C3Cu2S3 [P-1, triclinic], at 300 kelvin | r2SCAN | 3rd-order/2nd-order force ratio in percent for thermal displacements with classical statistics 13 | percentage contribution of four-phonon processes to the scattering of heat-carrying phonons 19 | 100 × κ_C/(κ_P + κ_C) 25
Br6HgTl2U [P1, triclinic] | r2SCAN+U | heat of formation -1.19 eV/atom
Mo6W [R-3m, rhombohedral], (21-37) face | r2SCAN+D4 | surface energy per unit area 3.46 J m⁻²
Au4Ba [I4/mmm, tetragonal] | r2SCAN | mass density 12.6 g cm⁻³
MoNb3Ta [Cm, monoclinic] | r2SCAN | volume-normalized absorption cross section of a small nanosphere in water (400–700 nm) 12 μm²/μm³ | volume-normalized absorption cross section of a small nanosphere in water (700–1350 nm) 4.2 μm²/μm³
Fe2Gd2I [P6_3/mmc, hexagonal] | r2SCAN | ρλ figure of merit along the worst transport axis 106 ×10⁻¹⁶ Ω m² | transport spin polarization P_t -39 %
CsI4TlZn [P2_1/m, monoclinic] | r2SCAN+rVV10 | Cs 5p PDOS per atom integrated over occupied states 6.0 | VBM-referenced center of mass of the occupied Cs 5p partial DOS -7.53 eV | Tl 6s PDOS per atom integrated over occupied states 2.0 | VBM-referenced center of mass of the occupied Tl 6s partial DOS -3.84 eV | Tl 6p PDOS per atom integrated over occupied states 0.9 | Zn 3d PDOS per atom integrated over occupied states 10
Na3Pr2SmSe6 [C2/m] | r2SCAN+rVV10 | first-neighbor distance r(Sm–Se) 2.93 Å | first-neighbor distance r(Pr–Se) 2.97 Å | first-neighbor distance r(Na–Se) 3.02 Å
F5Ga3O8Se2 [C2/c, monoclinic] | a calculation of effective masses (r2SCAN on HSE06's structure, without spin-orbit coupling) (remark: or more) | maximum eigenvalue of the hole effective-mass tensor 50 m₀
Pd5Pt6Zn [Immm, orthorhombic] | r2SCAN | first-neighbor distance r(Pd–Zn) 2.71 Å | first-neighbor distance r(Pd–Pt) 2.72 Å | NN Pt–Pt separation 2.74 Å | NN Pd–Pd separation 2.75 Å
LaNaO6Ti2 [R3, rhombohedral] | r2SCAN | harmonic mean of the directional hole effective masses 2.476 m₀
C18H20B2F6MnN12Sb [P-1, triclinic] | HSE06 | calculated E_gap 3.53 eV
Y2Pt2Al3 [C2/m] | r2SCAN | V/N 19.5 Å³ per atom
Ca3NbAs3O [Pnma] | r2SCAN | magnitude of the O quadrupole coupling constant 0.188 MHz | highest-frequency O NQR line 0.055 MHz
La8As4Sb3P [I4/mmm], +4.5% uniaxial strain along [001] | r2SCAN | unit-cell parameter a 8.890 Å | lattice parameter c 13.22 Å | mass density 5.745 g cm⁻³ | average nearest-neighbor distance 3.120 Å | shortest P nearest-neighbour distance 3.048 Å | longest P bond length in the first coordination shell 3.246 Å
Co4NiIr4 [I4/mmm] | r2SCAN | Co-site V_zz 2.48 ×10²¹ V/m² | magnitude of the Co quadrupole coupling constant 25.2 MHz | highest-frequency Co NQR line 5.38 MHz | Ni-site V_zz 0.31 ×10²¹ V/m² | electric field gradient asymmetry η at the nickel nucleus 0.00
3C-CSi | r2SCAN | heat of formation -0.30 eV/atom [measured: formation enthalpy = -65.3 kJ/mol (β, cubic, 298 K)]
KMnSe2 [I-4m2], on the lattice of KMnTe2 | PBEsol+DMFT | max. long-lived d moment (PM state) 3.840 Bohr magnetons | largest instantaneous d-shell magnetic moment 3.986 Bohr magnetons
4H-Br2Cd | r2SCAN+rVV10 | elastic modulus c11 52.5 GPa | elastic modulus c12 20.6 GPa | elastic modulus c13 10.4 GPa | elastic modulus c33 23.8 GPa | elastic modulus c44 6.2 GPa
BiGa [Pbcm, orthorhombic] | r2SCAN+rVV10 | ω_p,mid/ω_p,max (principal values) 0.52 | solar absorption efficiency of a flat surface 33 % | daylight transmittance at a film thickness of 10 nm 16 % | quasi-static Q_LSPR (−ε_1/ε_2) at 633 nm 0.58 | 633 nm reflectivity 71 % | variation of reflectance R with polarisation at 633 nm 28 points
RbGeTaSe5 [P-1] | r2SCAN+rVV10 | energy above the convex hull 0.0 meV atom⁻¹ | E_coh per atom 4.17 eV/atom | mass density 5.46 g cm⁻³ | formation energy E_f calculated with spin–orbit coupling (SOC) -0.830 eV/atom
Fe2SnV [Fm-3m, cubic] | PBE+D3 | spin moment of iron 1.32 Bohr magnetons | spin moment of vanadium 0.00 Bohr magnetons
Suzuki-type Cl8MnNa6 | HSE06 | maximum absolute site-projected moment within Mn spheres 4.53 Bohr magnetons
NiAg8 [I4/mmm] | EAM (force field) | V/N 16.6 Å³ per atom
Ti2Mo [Pnma] | r2SCAN | 450 nm reflectance 57 % | 550 nm reflectance 57 % | 633 nm reflectance 60 % | 650 nm reflectance 60 %
Ag3As2MgO8 [P1, triclinic] | r2SCAN | Ag 4d PDOS per atom integrated over occupied states 9.7 | VBM-referenced center of mass of the occupied Ag 4d partial DOS -2.06 eV | As 4s PDOS per atom integrated over occupied states 0.5 | VBM-referenced center of mass of the occupied As 4s partial DOS -9.16 eV | As 4p PDOS per atom integrated over occupied states 1.2 | VBM-referenced center of mass of the occupied As 4p partial DOS -5.48 eV
B4Co11Er3 [P6/mmm, hexagonal] | r2SCAN | total magnetization excluding 4f moments 10.44 μB per formula unit | magnetization excluding 4f moments 0.58 T
In3Ga2N4As [I-4m2] | GFN1-xTB (tight binding) (remark: without LO-TO splitting) | highest Γ-point phonon frequency 449 cm⁻¹
NaSnP [P63mc] | r2SCAN+rVV10 | first-neighbor distance r(Sn–P) 2.60 Å | first-neighbor distance r(Na–P) 2.94 Å
ZrNCl/GeI2 vdW heterojunction | HSE06 with r2SCAN's spin-orbit shift | calculated E_g(GeI2) 2.66 eV | calculated E_g(ZrNCl) 2.88 eV
Ac2CsF7 [Cmmm, orthorhombic], (100) face, 15.5 Å thick | PBEsol | conduction band minimum below the vacuum level 1.72 eV
Heusler Co2GaMn | r2SCAN | V/N 11.4 Å³ per atom